Calculated properties

crystal & space group & system & theory & remark & result \\
\hline
NiV$_3$(PO$_4$)$_4$ & Pm, #6 & - & r²SCAN+U & - & gap slope with pressure -0.5 meV/GPa; calculated gap slope with log volume 0.04 eV; calculated least direct gap slope with log volume -0.16 eV; log moment slope with log volume 0.08; hydrostatic bulk modulus 71.7 GPa \\
Cu2CdGeTe2S2 & C2 & Cu vacancy & DFT-HSE06 & - & transition level above valence band (0/-1) 0.04 eV; transition level below conduction band (0/-1) 1.01 eV \\
PtNb$_2$S$_6$ & - & neutral vacant S site (site 1 of 3) in a sheet, 27-atom cell & DFT-PBEsol & - & density of states within about 0.4 eV of the Fermi level 0.280 states/eV per atom \\
Y$_2$PdTe & R$\bar{3}$m, #166 & - & r²SCAN+rVV10 & - & reflectance (450 nm) 35 %; reflectance (550 nm) 26 %; reflectance (633 nm) 29 %; reflectance (650 nm) 31 % \\
Y$_3$Mg$_2$Au$_4$ & Amm2, #38 & - & DFT-r2SCAN & - & states at the Fermi level per eV per atom of its element (Y 4d) 1.09; states at the Fermi level per eV per atom of its element (Au 5d) 0.057 \\
Ti$_4$Mn$_3$Rh & Pmmm, #47 & - & DFT-r2SCAN & - & mean Bader basin volume (Ti) 10.0 Å³; mean Bader basin volume (Mn) 16.4 Å³; mean Bader basin volume (Rh) 20.5 Å³ \\
BaMg$_2$P$_2$ & P$\bar{3}$m1, #164 & at 300 K & r²SCAN+rVV10 & - & frequency below which heat is carried (50%) 56 cm-1; frequency below which heat is carried (90%) 198 cm-1 \\
Rb$_3$Ti$_8$O$_{17}$ & Cm, #8 & - & DFT-r2SCAN & - & density 4.11 g/cm³; energy above competing phases -1 meV/atom; cohesive energy 6.29 eV/atom \\
SiS$_2$ & P2$_1$/c, #14 & - & r²SCAN+rVV10 & - & layer spacing in the crystal 5.75 Å; shortest contact between layers 3.46 Å \\
ZnBeO$_2$(1 1 0) slab & I$\bar{4}$2d, #122 & O termination above ZnBe, from the bulk band edges & DFT-r2SCAN & - & surface electron affinity 3.27 eV \\
CoPtSe$_4$ & C2/m, #12 & - & DFT-HSE06 & doubtful: it includes the strain energy of another functional's geometry & energy relative to the P2/m order 0.763 meV/atom \\
Ta$_2$V$_3$Mn & R$\bar{3}$m, #166 & - & DFT-r2SCAN & - & energy of formation -0.19 eV per atom \\
SrRhO$_6$I & P312, #149 & - & DFT-PBEsol & - & volume 14.3 Å³ per atom \\
monoclinic ZrO$_2$ & - & substitutional N on the O site neighboring substitutional Hf on the Zr site & DFT-HSE06 & - & net spin moment (charge +4) 1 μB; net spin moment (charge +2) 1 μB; net spin moment (charge -1) 0 μB \\
B1 InAs & - & - & DFT-r2SCAN & - & plasma energy 6.8 eV; root mean square Fermi speed 0.85 ×10⁶ m/s; states of both spins at Fermi level 0.56 per eV per atom; electron phonon coupling lambda 1.11; transport electron phonon coupling 1.59; phonon energy below which half of the transport coupling lies 9.4 meV \\
Ca$_5$P$_3$F & P6$_3$/mcm, #193 & - & r²SCAN+rVV10 & - & volume 20.9 Å³ per atom \\
RbLuBeF$_6$ & P2$_1$/m, #11 & at 300 K & DFT-r2SCAN & - & median free path (heat carriers) 22 nm; median speed (heat carriers) 2.3 km/s; median lifetime (heat carriers) 8.1 ps \\
La2Ni4Ga3Ge & P-4m2 & - & DFT-r2SCAN & - & mean Bader basin volume (La) 20.9 Å³; mean Bader basin volume (Ni) 15.8 Å³; mean Bader basin volume (Ga) 16.5 Å³; mean Bader basin volume (Ge) 18.3 Å³ \\
MgPdSi & P21/c & - & DFT-r2SCAN & - & mean Bader basin volume (Mg) 6.2 Å³; mean Bader basin volume (Pd) 24.5 Å³; mean Bader basin volume (Si) 18.5 Å³ \\
Ag$_2$HgGeS$_2$Te$_2$ & C2, #5 & -1.5% uniaxial strain along [010] & MACE-MPA-0 (machine-learned potential) & - & energy relative to the unstrained cell 0.339 meV/atom; uniaxial stress, positive in tension -0.253 GPa \\
KIr(PO4)2 & C2/m & - & DFT-r2SCAN & - & electron density of states mass 7.8 m_e; effective density of conduction states at 300 K 5.5e+20 per cm³; distance to the next conduction band of its spin 0.19 eV; hole mass 8.8 m_e; hole density of states mass 15 m_e; effective density of valence states at 300 K 1.5e+21 per cm³ \\
Co$_5$Ni & P$\bar{6}$2m, #189 & - & DFT-r2SCAN & - & magnetisation 1.74 T; spin polarisation at Fermi level -69 % \\
Ba$_2$InSbP & P2$_1$/m, #11 & at 0.5 GPa & v2-sregTM & - & calculated band gap 0.00 eV \\
Ni2RhIr & Cm & - & DFT-r2SCAN & - & log moment slope with log volume 12.9; hydrostatic bulk modulus 228 GPa \\
rutile GeO$_2$ & - & interstitial K ($\mathrm{K_{i}}$) diffusion, 1+ charge state & DFT-HSE06 & - & migration barrier (along [0 0 1]) 0.21 eV \\
Ti$_3$TaAl$_2$C$_2$ & P3m1, #156 & - & PBEsol + SOC & - & plasma energy 3.2 eV; root mean square Fermi speed 0.37 ×10⁶ m/s; states of both spins at Fermi level 0.37 per eV per atom; electron phonon coupling lambda 0.20; transport electron phonon coupling 0.21; phonon energy below which half of the transport coupling lies 32 meV \\
AgI2Cl4 & Imm2 & - & DFT-r2SCAN & - & Curie temperature 22 K; mean field temperature 117 K; Curie Weiss temperature 115 K \\
TiFeIrIn & F$\bar{4}$3m, #216 & - & DFT-HSE06 & - & calculated band gap 0.00 eV \\
BaY$_4$Si$_5$O$_{17}$ & P2$_1$/m, #11 & interstitial H atom, in the growth that favours it most & r²SCAN with HSE06 band edges & - & formation energy with Fermi level at valence band top (charge +1) -2.09 eV; formation energy with Fermi level at valence band top (charge 0) 3.15 eV; formation energy with Fermi level at valence band top (charge -1) 6.54 eV \\
CaAg$_{10}$In$_2$ & Fmmm, #69 & - & DFT-r2SCAN & - & mean Bader charge (Ca) 1.47 e; mean Bader charge (Ag) -0.19 e; mean Bader charge (In) 0.21 e \\
Ti$_3$Ni$_2$Rh & P4/mmm, #123 & - & DFT-r2SCAN & - & plasma frequency 3.96 eV; rms Fermi velocity 3.14 ×10⁵ m/s; resistivity times mean free path 10.5 ×10⁻¹⁶ Ω m²; lowest plasma frequency 1.81 eV; highest plasma frequency 4.68 eV; resistivity times mean free path along best axis 7.53 ×10⁻¹⁶ Ω m² \\
skutterudite IrP3 & Im-3 & - & DFT-r2SCAN & - & mean on site force constant (Ir) 377 N/m; mean on site force constant (P) 264 N/m \\